At the DFT-PBEsol level, HfZrV4 [F-43m] shows a volume of 15.8 Å³/atom.
According to DFT-r2SCAN, AgMnF5 [C2/c] (remark: the magnetic order is undecided) has a largest atomic moment of 2.40 μB, a magnetisation of 0.00 T and a lead of parallel spins over the best other order of 0.0 meV per magnetic atom.
According to DFT-PBE, RhPSe [Pca2<sub>1</sub>] has a formation energy of -0.67 eV/atom.
At the DFT-r2SCAN level, NbVNi2Sn2 [P63/mmc] shows a bulk modulus of 156 GPa.
According to DFT-PBEsol, the (11-20) surface of In5P3As2 [R3m] (4.2 Å film) has a surface energy of 0.51 J/m2.
According to DFT-r2SCAN, Ba<sub>5</sub>O<sub>4</sub>(O<sub>2</sub>) [Cm] has an energy above competing phases of 9 meV/atom.
At the PW91 level, Fe<sub>2</sub>RhCo [P4/mmm] (remark: doubtful: it includes the strain energy of another functional's geometry) shows a formation energy of -0.07 eV/atom.
At the a learned potential, quasi-harmonic to first order, on a structure that the potential relaxed and DFT didn't level, pyrite-type OsTe<sub>2</sub> shows a mean linear thermal expansion at 300 K by a learned potential of 6.1 10⁻⁶/K, a mean linear thermal expansion from 300 to 1000 K by a learned potential of 6.4 10⁻⁶/K, a mean Grüneisen parameter at 300 K by a learned potential of 1.50, a thermal pressure coefficient at 300 K by a learned potential of 2.69 MPa/K, a thermal expansion along a at 300 K by a learned potential of 6.1 10⁻⁶/K and a thermal expansion along b at 300 K by a learned potential of 6.1 10⁻⁶/K.
According to PET-OMat-S (machine-learned potential), NiAs-type NiSb (pressure: 10 GPa) has a lowest optical phonon at the zone centre (negative if imaginary) of 152.6 cm⁻¹.
According to DFT-r2SCAN, Sr3Mn2O8 [R-3m] has a density of 4.67 g/cm³, an energy above competing phases of -34 meV/atom and a cohesive energy of 5.20 eV/atom.
At the DFT-r2SCAN level, PtIn [P2<sub>1</sub>3] shows a magnetic moment of 0.00 μB/atom.
According to PBE+D3(BJ), trigonal Se [P3221] has a hole mass (harmonic mean over directions) of 0.226 m_e. Measurements on Se (P3221) find a hole mass of 1.4 m_e (trigonal, density-of-states).
According to r2SCAN+rVV10, ThZr<sub>2</sub>Te<sub>6</sub> [R-3] has a magnetic moment of 0.00 μB/atom.
According to DFT-r2SCAN, Na2PtH2 [Immm] has a density of 5.85 g/cm³, an energy above competing phases of 5 meV/atom, a cohesive energy of 2.88 eV/atom and a states at Fermi level of 0.10 per eV per atom.
According to DFT-PBEsol, SnSb [Fm-3m] (at the lattice parameters of SnAs) (remark: doubtful) has a density of states within about 0.2 eV of the Fermi level of 0.339 states/eV per atom.
At the DFT-PBE level, AgAl3 [C2/m] shows a lattice constant a of 9.532 Å, a lattice constant b of 2.959 Å and a lattice constant c of 4.838 Å.